First-principles data

At the r2SCAN + spin-orbit coupling level, GeIrTe [P2$_{1}$] shows a SOC-corrected r2SCAN band gap of 0.58 eV.